{"compound": "Cs3NaTe4", "space_group": "Immm", "method": "HSE06 hybrid DFT", "longest distance from Cs to its first shell of neighbours [Å]": 4.414}